Computed values

MACE-MPA-0 (machine-learned potential) run on BaBi2In2O7 (R32) finished: unit cell volume (hexagonal axes, Z = 3) = 796.0 Å³